Computed values

[r2SCAN] Ta3V2W [Cmmm]: net moment = 0.00 μB/atom
[r2SCAN] tetragonal Mg2SeS [No. 115], T = 600 K: cubic forces at classical thermal displacements percent of harmonic = 30, four phonon percent of heat carrying phonons scattering = 19, tunnelling percent of conductivity = 1
[r2SCAN with HSE06 band edges] Ge3N4 [P31c], N vacancy, site 6c at 0.0 0.68 0.04, in equilibrium with the phases into which the crystal would decompose (remark: further charges may be stable): formation energy with Fermi level at valence band top (charge +1) = 0.85 eV, formation energy with Fermi level at valence band top (charge 0) = 2.71 eV, formation energy with Fermi level at valence band top (charge -1) = 5.10 eV, formation energy with Fermi level at valence band top (charge -2) = 8.86 eV, formation energy with Fermi level at valence band top (charge -3) = 13.00 eV
[r2SCAN] monoclinic BaSrLu2Se6 [No. 8], same cell size and shape as BaSrSc2Se6: mean distance to the nearest neighbour = 2.711 Å, mean distance from the Lu site to its 6 nearest neighbours = 2.757 Å
[r2SCAN] orthorhombic Ga3PAs2 [No. 44], same cell size and shape as In3PAs2: mean distance to the nearest neighbour = 2.580 Å, mean distance from the Ga site to its 4 nearest neighbours = 2.616 Å
[r2SCAN] tetragonal CuPS3 [No. 136]: vibrational free energy (50 K) = 47 meV/atom, vibrational free energy (100 K) = 44 meV/atom, vibrational free energy (200 K) = 28 meV/atom, vibrational free energy (298 K) = 4 meV/atom, vibrational free energy (600 K) = -110 meV/atom, vibrational free energy (1000 K) = -319 meV/atom
[r2SCAN] CaTm2S4 [Pnma], at 300 K: median free path (heat carriers) = 47 nm, median speed (heat carriers) = 2.3 km/s, median lifetime (heat carriers) = 17 ps
[HSEsol] tetragonal V2MoAu [No. 123]: bulk modulus = 231 GPa
[r2SCAN] fluorite-type ScH2 [Fm-3m]: plasma frequency = 4.84 eV, rms Fermi velocity = 6.01 ×10⁵ m/s, resistivity times mean free path = 12.7 ×10⁻¹⁶ Ω m²
[HISS] monoclinic InGaAl4N5As [No. 8]: volume = 12.7 Å³/atom
[r2SCAN+rVV10] Cs2NbCl2F4 [C2/m]: computed least direct gap = 0.84 eV
[r2SCAN] rhombohedral AgGe2SbTe4 (0001) [No. 166]: work function = 4.07 eV
[r2SCAN+U] trigonal Mn4B2S6O25 [No. 147]: field gradient Vzz (B) = -0.91 ×10²¹ V/m², field gradient's asymmetry (B) = 0.00, quadrupole coupling size (B) = 0.889 MHz, highest NQR line (B) = 0.444 MHz, field gradient Vzz (S) = 2.47 ×10²¹ V/m², field gradient's asymmetry (S) = 0.53
[r2SCAN] tetragonal NiGe3P4 [No. 121]: bulk over shear modulus = 1.55, longitudinal sound speed = 6.24 km/s, transverse sound speed = 3.67 km/s, mean sound speed = 4.07 km/s, Debye temperature = 455 K, minimum lattice thermal conductivity = 1.1 W/(m K)
[r2SCAN+rVV10 shifted to the HSE06 gap] monoclinic K2LaUTe4 [No. 10]: refractive index at 589 nm (at 12° from c) = 2.32, refractive index at 589 nm (at 31° from a) = 2.36, refractive index at 589 nm (along b) = 2.37
[r2SCAN] tetragonal K2NaIrO4 [No. 82]: energy above hull = 85 meV/atom, cohesive energy = 3.99 eV/atom, density = 4.44 g/cm³, formation energy with spin-orbit coupling = -1.333 eV/atom, cohesive energy with spin-orbit coupling = 3.90 eV/atom
[the study of a defect (r2SCAN+rVV10, against HSE06's band edges)] monoclinic AuO [No. 12], S_i: defect's formation energy in mid-gap, under the growth that favours it = 5.58 eV, interstitial's formation energy in mid-gap, from its element = 1.08 eV
[N12] cubic IrPtCuAl [No. 216]: lowest optical phonon at the zone centre (negative if imaginary) = 130.9 cm⁻¹
[r2SCAN] Sr2Zn3GaGe4 [P-4m2]: quadrupole coupling size (Ga) = 18.1 MHz, highest NQR line (Ga) = 9.06 MHz
[r2SCAN+rVV10 with HSE06 band edges] cubic In7AlP8 [No. 216], Mg_In, 24g site at (0.0, 0.25, 0.25): transition level above valence band (0/-1) = 0.06 eV, transition level below conduction band (0/-1) = 1.64 eV
[r2SCAN] Ni5Ag7Zn2Al2Ge2 [P4/mmm]: net moment = 0.00 μB/atom
[r2SCAN] Ni4GeSb [Cmcm]: interband ε2 (0.5 eV) = 82, interband ε2 (0.75 eV) = 66, interband ε2 (1 eV) = 43, interband ε2 (1.25 eV) = 35, interband ε2 (1.5 eV) = 29, interband ε2 (2 eV) = 15
[r2SCAN] tetragonal Zr5CrSb2 [No. 140]: electrons per atom (filled shells, Zr 4d) = 3.2, band centre from the Fermi level (filled shells, Zr 4d) = -1.66 eV, electrons per atom (filled shells, Cr 3d) = 4.9, band centre from the Fermi level (filled shells, Cr 3d) = -1.97 eV, electrons per atom (filled shells, Sb 5s) = 1.5, band centre from the Fermi level (filled shells, Sb 5s) = -10.22 eV
[r2SCAN+U] K2Mn3(HPO3)4 [R-3m]: electron mass (in the ab plane) = 6.1 m_e